{"compound": "RhVTa", "space_group": "Amm2", "method": "r2SCAN", "Ta 5d partial density of states at the Fermi level per eV per Ta atom": 0.98, "V 3d partial density of states at the Fermi level per eV per V atom": 1.10, "Rh 4d partial density of states at the Fermi level per eV per Rh atom": 0.59}
{"compound": "Mn3Hf2Ge", "space_group": "P6_3/mmc", "method": "r2SCAN", "Hf 5d partial density of states at the Fermi level per eV per Hf atom": 0.42, "Mn 3d partial density of states at the Fermi level per eV per Mn atom": 0.46, "Ge 4s partial density of states at the Fermi level per eV per Ge atom": 0.008, "Ge 4p partial density of states at the Fermi level per eV per Ge atom": 0.14}
{"compound": "In4RhYb", "space_group": "Pmma", "method": "r2SCAN", "Yb 5d partial density of states at the Fermi level per eV per Yb atom": 0.22, "Yb 4f partial density of states at the Fermi level per eV per Yb atom": 1.19, "Rh 4d partial density of states at the Fermi level per eV per Rh atom": 0.20, "In 5s partial density of states at the Fermi level per eV per In atom": 0.022, "In 5p partial density of states at the Fermi level per eV per In atom": 0.17}
{"compound": "Ga2Pt4CrSc", "space_group": "P4/mmm", "method": "r2SCAN", "Sc 3d partial density of states at the Fermi level per eV per Sc atom": 0.15, "Cr 3d partial density of states at the Fermi level per eV per Cr atom": 0.23, "Pt 5d partial density of states at the Fermi level per eV per Pt atom": 0.081, "Ga 4s partial density of states at the Fermi level per eV per Ga atom": 0.005, "Ga 4p partial density of states at the Fermi level per eV per Ga atom": 0.12}
{"compound": "NiCaSi", "space_group": "P2_13", "method": "r2SCAN", "Ca 3d partial density of states at the Fermi level per eV per Ca atom": 0.15, "Ni 3d partial density of states at the Fermi level per eV per Ni atom": 0.15, "Si 3p partial density of states at the Fermi level per eV per Si atom": 0.23}
{"compound": "Pt5ScB", "space_group": "P4/mmm", "method": "r2SCAN", "Sc 3d partial density of states at the Fermi level per eV per Sc atom": 0.15, "Pt 5d partial density of states at the Fermi level per eV per Pt atom": 0.51, "B 2p partial density of states at the Fermi level per eV per B atom": 0.12}
{"compound": "Au3Pd", "space_group": "I4/mmm", "method": "r2SCAN", "Pd 4d partial density of states at the Fermi level per eV per Pd atom": 0.28, "Au 5d partial density of states at the Fermi level per eV per Au atom": 0.10}
{"compound": "LaMnFeP2", "space_group": "I-4m2", "method": "r2SCAN", "La 5d partial density of states at the Fermi level per eV per La atom": 0.35, "La 4f partial density of states at the Fermi level per eV per La atom": 0.053, "Mn 3d partial density of states at the Fermi level per eV per Mn atom": 0.44, "Fe 3d partial density of states at the Fermi level per eV per Fe atom": 0.72, "P 3p partial density of states at the Fermi level per eV per P atom": 0.097}